DFT results

## α-LiAlO2
DFT-r2SCAN results
calculated electronic band gap: 7.47 eV

## Zn2SiO5 (Imm2), holes
r²SCAN + SOC results
remark: The holes are so heavy that they may hop rather than move in bands, which the calculation assumes
thermoelectric power at 600 K and a carrier density of 1e+18 cm⁻³: 792 μV/K
thermoelectric power at 600 K and a carrier density of 1e+19 cm⁻³: 594 μV/K
thermoelectric power at 600 K and a carrier density of 1e+20 cm⁻³: 395 μV/K
thermoelectric power at 600 K and a carrier density of 1e+21 cm⁻³: 189 μV/K

## MoB2S4 (R-3m)
DFT-HSE06 results
calculated lowest direct bandgap: 2.44 eV

## Mg12Zn6Ga (R-3)
DFT-r2SCAN results
zz component of the Zn electric-field-gradient tensor in its principal axis system: -0.65 ×10²¹ V/m²
Zn quadrupolar asymmetry parameter η_Q: 0.14
absolute value of the nuclear quadrupole coupling constant of zinc: 1.93 MHz
highest NQR transition frequency for Zn: 0.576 MHz
zz component of the Ga electric-field-gradient tensor in its principal axis system: -0.37 ×10²¹ V/m²
Ga quadrupolar asymmetry parameter η_Q: 0.00

## MnO2 (P-31m)
r²SCAN+U results
formation enthalpy: -1.76 eV atom⁻¹
lab value: MnO2 (Braunstein): formation enthalpy = -520 kJ/mol (298 K)

## Fr2Li3Br5 (C2/m)
r²SCAN+rVV10 results
electron effective mass along b: 0.32 mₑ
electron effective mass m_e* along the a direction: 0.36 mₑ
electron effective mass perpendicular to the ab plane: 0.38 mₑ

## Ag2Mn2NpS6 (C2/m)
DFT-r2SCAN results
ΔE_hull: 26 meV per atom
crystal binding energy relative to isolated atoms: 4.06 eV atom⁻¹
crystal density: 5.49 g/cm3

## NaCu3TiS4 (P-43m)
DFT-HSE06 results
calculated electronic band gap: 2.74 eV

## CH3O3PSn (P2_1/c)
DFT-HSE06 results
ε_∞: 2.97
index of refraction: 1.72
birefringence δ: 0.061
reflectance R (hν < E_g): 0.071
α_el: 10.5 Å³ per formula unit

## Ag3Te (I4/mmm), (100) surface, d_slab = 8.5 Å
EV93 results
near-Fermi-level density of states (DOS, window half-width ≈ 0.2 eV): 0.093 states/eV per atom

## Tl2MnF6 (Fm-3m)
r²SCAN+U shifted to the HSE06 gap results
static refractive index n(0): 1.77
ε_∞: 3.14
real part of the complex refractive index at 589 nm: 1.81
V-number: 30
absorption threshold for vertical transitions at α = 1 μm⁻¹: 4.57 eV
calculated absorption edge offset above E_g: 0.79 eV

## NbIrGa (P-62m)
DFT-r2SCAN results
(ρλ)_max (worst transport axis): 31.9 ×10⁻¹⁶ Ω m²

## ZrSnSe4 (C2/m), nanosheet, 1-layer-thick film
MACE-MPA-0 (machine-learned potential) results
remark: doubtful: it includes the strain energy of another functional's geometry
formation enthalpy: -0.80 eV atom⁻¹

## Mo2O5Cl2 (Cmc2_1)
DFT-HSE06 results
calculated electronic band gap: 3.15 eV

## AlGaN2(010) (Pmc2_1) [wurtzite (10-10)]/Si2N2O(110) (Cmc2_1)
r²SCAN+rVV10 results
W_sep: 1.63 J/m²
shortest film–substrate distance: 1.76 angstrom
interfacial dipole energy: -0.52 eV

## BaYAgO3 (P2_1/m)
DFT-r2SCAN results
ratio of bulk modulus to shear modulus: 4.39
speed of longitudinal sound waves: 4.56 km/s
transverse acoustic velocity: 1.91 km/s
average elastic wave velocity v_m: 2.16 km/s
characteristic Debye temperature Θ: 243 K
lower limit of lattice thermal conductivity: 0.66 W/(m K)